First-principles data

Q: What does r2SCAN+U give for Y2CoRhO6 (space group P21/c)?
A: The εs is 16.2.

Q: What does r²SCAN give for MnPd5Al (space group P4/mmm)?
A: The maximum integrated spin magnetization within an atomic sphere is 4.18 μB.

Q: What does r²SCAN give for a NaMoSbO5(110) slab (space group P21/c) (top layer O, then O, O, Mo and MoSbO)?
A: The surface relaxation Δz of the outer O atoms (relative to the slab center, outward positive) is -0.14 Å.

Q: What does rVV10 give for ScSnSbTe4 (space group R3m)?
A: The minimum optical phonon frequency ω_min at the Γ point (imaginary modes negative) is 31.33 1/cm.

Task: estimate the HSE06 result for an InAl4P2As3(010) slab (space group Cm) (6.0 Å film).
Answer: calculated minimum direct band gap 1.289 eV

Task: estimate the r2SCAN+U result for Sr2CoHfO6 (space group Fm-3m).
Answer: EFG Vzz (Sr) 0.43 ×10²¹ V/m², asymmetry parameter of the electric field gradient at Sr 0.00, magnitude of the Sr quadrupole coupling constant 3.15 MHz, Sr NQR frequency ν_NQR (highest line) 0.524 MHz, EFG Vzz (Co) 14.2 ×10²¹ V/m² and asymmetry parameter of the electric field gradient at Co 0.00

Q: What does r²SCAN give for Y9Sb7O24 (space group Cmm2)?
A: The bulk elastic modulus is 90 GPa.

Q: What does r²SCAN give for Ti2Nb (space group I4/mmm)?
A: The mean density of states in a window of roughly ±0.2 eV centred on EF is 1.652 states/eV per atom, the average electron speed at the Fermi level is 2.831 10⁵ m/s, the direction-averaged Drude plasma frequency is 5.117 eV, the ħω_p,ab is 4.993 eV, the ωp ∥ c is 5.357 eV and the ρ0λ averaged over transport directions is 6.490 10⁻¹⁶ Ω m².

Task: estimate the r²SCAN result for SnPtS4 (space group Imma).
Answer: volume 22.2 A^3/atom

Task: estimate the r2SCAN+U result for Ba2Mo3O10 (space group C2/m).
Answer: C44 57.4 GPa, C55 54.0 GPa, C66 65.8 GPa, C15 7.3 GPa, C25 1.3 GPa and C35 8.8 GPa

Q: What does r2SCAN+rVV10 give for C6H5BrN2 (space group P21/c)?
A: The splitting of the top two valence bands is 0.00 eV.

Q: What does r²SCAN give for GdAgIn (space group P-62m)?
A: The mean density of states in a window of roughly ±0.2 eV centred on EF is 0.455 states/eV per atom, the spin polarization P close to the Fermi level is -9.12 % and the maximum atom-resolved spin moment is 6.873 μB.

Q: What does r2SCAN+rVV10 shifted to the HSE06 gap give for AlSCl7 (space group Pc)?
A: The optical absorption edge at 1 μm⁻¹ (direct transitions only) is 4.09 eV, the calculated energy difference ΔE (absorption onset minus band gap) is 0.02 eV, the optical absorption edge at 10 μm⁻¹ (direct transitions only) is 4.23 eV, the direct absorption coefficient at 589 nm is 0.00 per μm and the ideal solar cell efficiency for a 0.5 μm thick absorber with direct absorption only is 0.0 %.

Q: What does r²SCAN give for Cs2WO4 (space group Pnma)?
A: The vibrational contribution to the free energy at 50 K is 49 meV atom⁻¹, the vibrational contribution to the free energy at 100 K is 42 meV atom⁻¹, the vibrational contribution to the free energy at 200 K is 18 meV atom⁻¹, the vibrational contribution to the free energy at 298 K is -16 meV atom⁻¹, the vibrational contribution to the free energy at 600 K is -158 meV atom⁻¹ and the vibrational contribution to the free energy at 1000 K is -401 meV atom⁻¹.

Task: estimate the MACE-MPA-0 (machine-learned potential) result for Ba3RhO6 (space group C2/m) (remark: not the ground state).
Answer: G_VRH 20.99 GPa, Hill-averaged Young's modulus 57.40 GPa, Poisson's ratio (Voigt–Reuss–Hill average) 0.368, longitudinal sound speed in the polycrystalline material 4.162 km/s, transverse wave speed cT in a polycrystalline solid 1.905 km/s and Debye temperature (elastic) 246.0 K

Task: estimate the HSE06+D3(BJ) result for BiTeI (space group C2/m).
Answer: calculated VBM–CBM gap 1.36 eV
In experiments on BiTeI (P3m1), the optical gap is 0.39 eV (295 K, absorption).